When the Mg-Li pair (Mg_Si–Li_i) in α-quartz SiO2 is calculated with DFT (r2SCAN) (remark: the host may rearrange around Mg_Si(0)), the binding energy (positive if they attract) (Mg_Si(0) + Li_i(+1) → Mg_Si–Li_i(+1)) is 0.70 eV. When monoclinic rhodium tin telluride (RhSnTe) [No. 14] is calculated with DFT (r2SCAN), the electron mass (at 4° from [10−1]) is 0.29 m_e, the electron mass (along b) is 0.35 m_e and the electron mass (at 5° from [101]) is 0.55 m_e. When orthorhombic intermetallic Sr3MgRh3 [No. 63] is calculated with DFT (r2SCAN), the interband ε2 (0.5 eV) is 37, the interband ε2 (0.75 eV) is 35, the interband ε2 (1 eV) is 23, the interband ε2 (1.25 eV) is 22, the interband ε2 (1.5 eV) is 20 and the interband ε2 (2 eV) is 16. We ran DFT (LDA) on orthorhombic Sn2Si4C3Ge3 [No. 25] (+2% (010) biaxial strain) and found that its computed band gap is 0.0 eV. When a (01-12) slab of trigonal actinium silver cadmium antimonide (AcAgCdSb2) [No. 156] is calculated with r²SCAN+rVV10, the surface energy is 0.6 J/m2. When orthorhombic tin oxide (Sn24O47) [No. 38] (without spin polarization) is calculated with DFT (r2SCAN), the density is 6.87 g/cm³ and the cohesive energy is 4.81 eV/atom. We ran r²SCAN+rVV10 on monoclinic BaSeS3 [No. 11] and found that its distance to the next valence band is 0.15 eV. We ran r²SCAN+U on monoclinic barium copper rhenium oxide (Ba4CuRe2O12) [No. 12] and found that its field gradient Vzz (Cu) is -20.4 ×10²¹ V/m², its field gradient's asymmetry (Cu) is 0.01, its quadrupole coupling size (Cu) is 109 MHz, its highest NQR line (Cu) is 54.4 MHz, its field gradient Vzz (Re) is -13.6 ×10²¹ V/m² and its field gradient's asymmetry (Re) is 0.28. When tetragonal intermetallic SrCa14Mg [No. 123] is calculated with DFT (r2SCAN), the states at the Fermi level per eV per atom of its element (Sr 4d) is 1.24 and the states at the Fermi level per eV per atom of its element (Ca 3d) is 0.81. When S vacancy in Sm2Ti2O5S2 [I4/mmm] (in the growth that favours it most) is calculated with r²SCAN with HSE06 band edges (remark: further charges may be stable), the formation energy with Fermi level at valence band top (charge +2) is -2.12 eV, the formation energy with Fermi level at valence band top (charge +1) is -0.17 eV and the formation energy with Fermi level at valence band top (charge 0) is 1.80 eV. We ran DFT (r2SCAN) on tetragonal lanthanum rhodium palladium germanide (LaRhPdGe2) [No. 129] and found that its width of hyperbolic range is 0.00 eV and its mean interband ε2 from 800 to 2500 nm is 41. When holes in skutterudite ThOs4As12 is calculated with r²SCAN with spin–orbit coupling (remark: The undoped crystal's own electrons and holes change the coefficient by 10 μV/K or more up to 10¹⁸ per cm³ at 600 K and up to 10¹⁹ at 900 K, and the second set's often at heavier doping and lower temperature too. Those values hang on the gap, and on giving electrons and holes the same relaxation time. r2SCAN usually makes a gap too narrow. HSE06 gives these bands a gap of 0.65 eV), the highest power factor over relaxation time (300 K) is 3.0 ×10¹⁰ W/(m K² s), the highest power factor over relaxation time (600 K) is 9.6 ×10¹⁰ W/(m K² s) and the highest power factor over relaxation time (900 K) is 17 ×10¹⁰ W/(m K² s).